* Zn4MnS5 [Cm, #8]: r²SCAN shifted to the HSE06 gap direct absorption edge (α = 1 μm⁻¹) 3.56 eV, computed energy difference ΔE (absorption onset minus band gap) 0.21 eV, direct absorption edge (α = 10 μm⁻¹) 3.95 eV, α_dir(589 nm) 0.00 per μm, ideal solar cell efficiency for a 0.5 μm thick absorber with direct absorption only 1.3 %
* TiCo4Al3 [I4/mmm, #139], at 3 GPa: MGGAC DOS within ~0.2 eV of E_F 0.484 states/eV per atom, spin polarization ratio near the Fermi energy 64.31 %, max. atomic spin moment m_s 0.571 Bohr magnetons